| Crystal | Symmetry | Method | Unit-cell volume [Å³] | Number of formula units Z |
|---|---|---|---|---|
| SrMg2Se3 | Immm | DFT-PBEsol | 282.5 | 2 |